DFT results

[SevenNet-0 (machine-learned potential)] monoclinic MnTiO₄ in P2₁/c: unit cell volume (Z = 2) = 122.9 Å³, volume per atom = 10.24 Å³